Calculated properties

With r²SCAN+U, we obtain for Zn2V3O8 (#1) an elastic tensor component C11 of 271 GPa, an elastic tensor component C12 of 95.0 GPa, an elastic tensor component C13 of 110 GPa, an elastic tensor component C22 of 192 GPa, an elastic tensor component C23 of 134 GPa and an elastic tensor component C33 of 225 GPa. Calculations on RaLaCo2O5 (#12) with r²SCAN+U shifted to the HSE06 gap yield a n∞ of 2.22, an electronic contribution to the dielectric constant of 4.91, an optical constant n at 589 nm of 2.36, a Δn(λ → ∞) of 0.156, a refractive-index anisotropy at 589 nm of 0.237 and a direct absorption onset at α = 1 μm⁻¹ of 2.76 eV. Calculations on calcium hydride bromide (CaHBr) (#129) with r²SCAN+rVV10 yield an energy above the hull (EAH) of 0.0 meV/atom, a cohesive energy of the solid of 3.56 eV/atom and a density of 3.47 g cm⁻³. Experiment gives it a density of 3.41 g/cm³ (PbFCl type). Calculations on a random alloy of Sc0.938In0.062N (Fm-3m) with HSE06 yield a theoretical VBM–CBM gap of 1.22 eV. Calculations on the (010) surface of Y2TaReB8 (Pmc21) with r²SCAN yield a surface energy γ of 2.78 J m⁻². Calculations on Nb5WMo6 (Immm) with r²SCAN yield a free-carrier plasma frequency of 7.55 eV, a square root of the mean-square Fermi velocity of 8.37 ×10⁵ m/s, an interconnect figure of merit ρλ of 7.50 ×10⁻¹⁶ Ω m², an ωp,min of 7.13 eV, a largest principal plasma frequency of 7.97 eV and a ρλ product along the best axis of 6.85 ×10⁻¹⁶ Ω m². Calculations on Cs5SbSe4Cl2 (Amm2) with r²SCAN+rVV10 yield a V/N of 42.5 Å³/atom. Calculations on holes in cubic zirconium pyrovanadate (#205) with HSE06 with spin–orbit coupling (remark: The holes are so heavy that they may hop rather than move in bands, which the calculation assumes) yield a thermopower S with 1e+18 carriers/cm³ at 900 K of 834 μV K⁻¹, a thermopower S with 1e+19 carriers/cm³ at 900 K of 636 μV K⁻¹, a thermopower S with 1e+20 carriers/cm³ at 900 K of 438 μV K⁻¹ and a thermopower S with 1e+21 carriers/cm³ at 900 K of 238 μV K⁻¹. Calculations on Ba2Ag2Ga (#12) with r²SCAN yield an occupation n_5p per Ba atom of 6.0, an occupied Ba 5p band centre relative to EF of -14.14 eV, an occupation n_4d per Ag atom of 9.9, an occupied Ag 4d band centre relative to EF of -4.89 eV, an occupation n_4s per Ga atom of 1.7 and an occupied Ga 4s band centre relative to EF of -5.89 eV. Calculations on Cs2LiPaSe4 (#10) with r²SCAN+rVV10 shifted to the HSE06 gap yield a theoretical onset energy in excess of the band gap Eg of 0.21 eV, a direct absorption onset at α = 10 μm⁻¹ of 2.71 eV, a linear absorption coefficient (direct transitions, 589 nm) of 0.00 per μm and a limiting efficiency of a 0.5-micrometre-thick solar cell based on the direct absorption spectrum of 13.4 %. With PBEsol, we obtain for In3Al3AsN4Sb (#8) (remark: doubtful) a density of states N(E) averaged over approximately EF ± 0.4 eV of 0.210 states/eV per atom. Calculations on LiReF6 (#148) with r²SCAN yield an energy above the hull (EAH) of 0.0 meV/atom, a cohesive energy of the solid of 4.40 eV/atom, a density of 5.05 g cm⁻³ and an energy of formation including the spin-orbit interaction of -2.593 eV/atom.